{"formula": "Mg2Ru5AlP2", "sg": "P4/mbm", "xc": "DFT-r2SCAN", "average imaginary part of the interband relative permittivity (800–2500 nm)": 24}
{"formula": "Al₀.₅Pd₀.₅F₃", "sg": "No. 167", "case": "randomly substituted solid solution", "xc": "DFT-r2SCAN", "average sphere-integrated spin moment magnitude per Pd atom [Bohr magnetons]": 0.65}
{"formula": "Ag₂Nb₂SeS₅", "sg": "No. 8", "case": "at 3 GPa", "xc": "OFR2", "remark": "doubtful: the average over energy may be far from the value at the Fermi level itself, and can even change the other way", "electronic density of states near the Fermi level (within about 0.2 eV) [states/eV per atom]": 0.473}
{"formula": "FeZrF6", "sg": "Immm", "xc": "r2SCAN+U", "maximum sphere-projected spin moment [Bohr magnetons]": 3.51}
{"formula": "Cs₂ZrAs₂O₆", "sg": "No. 164", "xc": "DFT-r2SCAN", "enthalpy of formation [eV/atom]": -2.2}
{"formula": "Y₂Pt₃Al₉", "sg": "No. 15", "xc": "DFT-r2SCAN", "rigidity modulus [GPa]": 83.5, "tensile modulus [GPa]": 206, "Poisson's ratio ν": 0.23, "mass per unit volume [g/cm³]": 7.09, "bulk modulus under hydrostatic loading [GPa]": 127, "universal elastic anisotropy (AU)": 0.04}
{"formula": "MnPd3O8", "sg": "R-3m", "case": "at 600 K", "xc": "DFT-r2SCAN", "3rd-order/2nd-order force ratio in percent for thermal displacements with classical statistics": 18, "100 × τ_4ph⁻¹/τ_total⁻¹ for heat-carrying modes": 6, "100 × κC/(κP + κC)": 2}
{"formula": "AgIn(SO₄)₂", "sg": "No. 12", "case": "point defect Sn_In", "xc": "r2SCAN with HSE06 band edges", "ZPL (e⁻ capture at q = 0) [eV]": 2.20, "lattice relaxation energy for electron capture by the 0 charge state [eV]": 1.58, "mean phonon energy Eph for capture of an electron by the 0 charge state [meV]": 61, "lower-bound estimate of the Huang–Rhys parameter S for electron trapping in charge state 0": 25.8, "classical nonradiative multiphonon (NMP) barrier for electron capture in charge state 0 [eV]": 0.06}
{"formula": "(041)-oriented Dy₂RuB₆ surface", "sg": "No. 55", "case": "terminated by B over 2 B", "xc": "DFT-r2SCAN", "surface energy [J/m2]": 2.4}
{"formula": "H₂Si₂O₃", "sg": "No. 150", "xc": "G0W0 with the Bethe-Salpeter equation (from r2SCAN)", "lowest direct exciton energy (G0W0+BSE) [eV]": 8.85, "calculated electron–hole binding energy counted in the optical gap E_opt [eV]": 2.22}
{"formula": "YCu4Al2", "sg": "I4/mmm", "xc": "DFT-r2SCAN", "enthalpy of formation [eV/atom]": -0.4}
{"formula": "Cs3Ag", "sg": "Cmcm", "case": "(100) surface", "xc": "DFT-r2SCAN", "electron work function [eV]": 2.0}
{"formula": "tetragonal SnO(001)/cubic SrZrO₃(100) stack", "xc": "r2SCAN+rVV10", "work of interfacial separation [J/m2]": 0.431, "minimum atom–atom distance between film and substrate [angstrom]": 3.34, "dipole potential step across the interface [eV]": 0.375}
{"formula": "KTl2V3F12", "sg": "R-3m", "xc": "r2SCAN+U", "electron effective mass in the ab plane [mₑ]": 5.5, "electron m* (∥ c) [mₑ]": 35}
{"formula": "NiIrF₆", "sg": "No. 148", "xc": "r2SCAN+U", "DOS effective mass md* of the conduction band [mₑ]": 14, "effective conduction band density of states (300 K) [cm⁻³]": 1.4e+21, "gap to the next-higher conduction band in the same spin channel [eV]": 2.26, "separation between the spin-up and spin-down conduction band minima [eV]": 2.39, "mh [mₑ]": 9.0, "density of states effective mass of holes [mₑ]": 14}
{"formula": "BaIrPd₂In₄", "sg": "No. 166", "xc": "DFT-r2SCAN", "absolute value of eQV_zz/h at the palladium nucleus [MHz]": 21.1, "Pd NQR frequency ν_NQR (highest line) [MHz]": 6.32}